Computed values

- MoAu3 (space group Pmmn): r²SCAN (remark: doubtful; without LO-TO splitting) highest zone-center phonon 172 cm⁻¹
- InTm2 (space group P6_3/mmc), pressure: 4 GPa: r²SCAN density of states within about 0.2 eV of the Fermi level 2.552 states/eV per atom, spin polarisation near the Fermi level -91.52 %, largest spin moment on one atom 1.572 μB
- PbSnTe2 (space group R3m), (10-14) surface, ending in Te over Pb, from the bulk band edges: r2SCAN+rVV10 surface electron affinity 3.70 eV
- Zr2NiSiP (space group P63/mmc): r²SCAN field gradient Vzz (Zr) -2.08 ×10²¹ V/m², field gradient's asymmetry (Zr) 0.00, quadrupole coupling size (Zr) 8.84 MHz, highest NQR line (Zr) 2.65 MHz, field gradient Vzz (Ni) 2.04 ×10²¹ V/m², field gradient's asymmetry (Ni) 0.00
- PaHg3S2Cl6 (space group C2/m): r2SCAN+rVV10 formation energy -1.23 eV per atom
- K3NaMo2O8 (space group C2/c): r²SCAN highest phonon frequency 937 cm-1, mean phonon frequency 311 cm-1, Debye temperature of the mean phonon frequency 596 K, widest phonon gap 450 cm-1, zero point energy 57.8 meV/atom, isochoric specific heat at 298 K 0.607 J/(g K)
- P4/nmm ZrSiSe(001) on P4/mmm TlAlF4(001): r2SCAN+rVV10 shortest distance across 3.65 Å, interface dipole 0.287 eV
- elemental manganese (space group Cmcm): r²SCAN bulk modulus 71 GPa; vs experiment: Mn (I-43m): bulk modulus 118 GPa (293 K)
- nitrogen(IV) oxide (space group P2_1/c): rMGGAC (remark: doubtful) electron effective mass 4.40 electron masses
- HgCa3F8 (space group Pm-3m): r²SCAN calculated band gap 3.92 eV
- AlRb3F7 (space group P4/mbm): r²SCAN Curie temperature 52 K, mean field temperature 119 K, Curie Weiss temperature 101 K, magnon bandwidth 498 meV
- CePSe (space group C2/m): r²SCAN formation energy -1.71 eV per atom
- YZrPt (space group P4/nmm): rMS-RPBEl density of states within about 0.2 eV of the Fermi level 0.925 states/eV per atom
- PbHgCa(10-10) surface (space group P6_3/mmc), HgPb termination above 2 Ca: r²SCAN work function 4.23 eV
- NpCl2F5 (space group P-1): r2SCAN+rVV10 sizes of spin moments (with spin-orbit coupling, Np) 1.62 μB
- Bi2ZnSr (space group I4/mmm): r2SCAN+rVV10 bulk modulus 40 GPa
- trigonal Ag2F(10-10)/layered LiNbO2(0001) interface: r2SCAN+rVV10 with HSE06 band edges (remark: this method failed a lab check: a barrier's change between two metals on one substrate) electron barrier 2.22 eV, hole barrier 0.14 eV
- CaLa2Ru6P6 (space group Immm): r²SCAN formation energy -1.11 eV per atom
- Ga8Ge11Se81 glass: r2SCAN+rVV10 (remark: a learned potential made the glass) harmonic heat capacity (500 K) 0.316 J/(g K), harmonic heat capacity (600 K) 0.317 J/(g K)
- ordered Si0.5Ge0.5O2 (space group P1), under biaxial strain of -0.5% in the (100) plane: r²SCAN energy relative to the unstrained cell 0.199 meV/atom, mean in-plane stress, positive in tension -0.452 GPa
- CuAu2Sb (space group P4/mmm), at the lattice parameters of Au2CuBi: r²SCAN mean Fermi velocity 8.451 10⁵ m/s
- Mg3N2 (space group Ia-3), Br substituting for N (site 2 of 2), 1 in 16: DD-r2SCANH (remark: doubtful: the moment doesn't fit the electron count, so bands are partly filled on this k-mesh) calculated widest gap near the Fermi level 1.728 eV, calculated gap between filled and empty levels 0.000 eV, net spin moment of the cell 1.5 μB, largest spin moment on one atom 0.053 μB; vs experiment: undoped Mg3N2 (anti-bixbyite, Ia-3): band gap 2.8 eV
- SiTe (space group Cm): r²SCAN refractive indices for light polarised (along b) 2.733, refractive indices for light polarised (at θ = 42° from z and φ = 0° from x) 3.321, refractive indices for light polarised (at θ = 48° from z and φ = 180° from x) 3.525
- SnIn2Hf (space group I-4m2): HSE calculated band gap 0.00 eV